{"formula": "NH4VO(PO4)·H2O", "sg": "P21", "xc": "r2SCAN+U+rVV10 and HSE06", "C46 [GPa]": 2.5}
{"formula": "tetragonal Mg4Te3Se", "sg": "P-4m2", "xc": "r2SCAN+rVV10 and r2SCAN", "C11 [GPa]": 64.7, "C12 [GPa]": 24.5, "C13 [GPa]": 36.0, "C33 [GPa]": 49.7, "C44 [GPa]": 19.7, "C66 [GPa]": 9.0}
{"formula": "orthorhombic LaSc2Te4", "sg": "Cmcm", "xc": "r2SCAN+rVV10", "C11 [GPa]": 97.5, "C12 [GPa]": 45.1, "C13 [GPa]": 36.3, "C22 [GPa]": 79.1, "C23 [GPa]": 39.8, "C33 [GPa]": 88.1}
{"formula": "orthorhombic SrMg2Au", "sg": "Cmcm", "xc": "DFT (r2SCAN)", "C44 [GPa]": 17.3, "C55 [GPa]": 34.6, "C66 [GPa]": 24.6}
{"formula": "orthorhombic Ca2YZn4Si4", "sg": "Immm", "xc": "DFT (r2SCAN)", "C11 [GPa]": 129, "C12 [GPa]": 30.6, "C13 [GPa]": 37.0, "C22 [GPa]": 173, "C23 [GPa]": 47.7, "C33 [GPa]": 177}
{"formula": "monoclinic La6Ir3Au", "sg": "P21/m", "xc": "DFT (r2SCAN)", "C11 [GPa]": 75.8, "C12 [GPa]": 47.0, "C13 [GPa]": 42.1, "C22 [GPa]": 94.8, "C23 [GPa]": 43.9, "C33 [GPa]": 67.9}
{"formula": "WO3", "sg": "Pm-3m", "xc": "DFT (r2SCAN)", "C11 [GPa]": 669, "C12 [GPa]": 50.2, "C44 [GPa]": 74.9}
{"formula": "triclinic CdC2O2N2H6I2", "sg": "P-1", "xc": "r2SCAN+rVV10", "C45 [GPa]": -1.6, "C46 [GPa]": -0.7, "C56 [GPa]": 3.2}
{"formula": "monoclinic Hf3Zn2Ga4", "sg": "C2/m", "xc": "DFT (r2SCAN)", "C46 [GPa]": 9.9}
{"formula": "monoclinic CsVP2S7", "sg": "C2", "xc": "DFT (r2SCAN)", "C44 [GPa]": 2.6, "C55 [GPa]": 7.5, "C66 [GPa]": 19.2, "C15 [GPa]": 0.5, "C25 [GPa]": -3.0, "C35 [GPa]": 0.4}
{"formula": "orthorhombic Sc3Nb", "sg": "Pmm2", "xc": "DFT (r2SCAN)", "C11 [GPa]": 138, "C12 [GPa]": 43.9, "C13 [GPa]": 52.9, "C22 [GPa]": 129, "C23 [GPa]": 56.8, "C33 [GPa]": 127}
{"formula": "monoclinic LiMnF4", "sg": "P21/c", "xc": "r2SCAN+U", "C44 [GPa]": 53.4, "C55 [GPa]": 32.2, "C66 [GPa]": 40.9, "C15 [GPa]": 7.5, "C25 [GPa]": -12.8, "C35 [GPa]": -4.2}